Computed values

r2SCAN+D3(BJ) predicts that PdCo2Ta4Se12 in C2/m has a unit-cell volume (38 atoms) of 807.3 Å³.